DFT-r2SCAN predicts that Zn12Sn (I4/mmm) has an ε′(633 nm) of -43 and an ε″(633 nm) of 27.
DFT-r2SCAN predicts that GaCrRh2 (#225) has an ε′(633 nm) of -1.7 and an ε″(633 nm) of 31.
DFT-r2SCAN predicts that Ir3MgCa2 (#194) has an ε′(633 nm) of -4.6 and an ε″(633 nm) of 14.
r2SCAN+rVV10 predicts that MoTe2 (#12) has an ε′(633 nm) of 16 and an ε″(633 nm) of 9.6.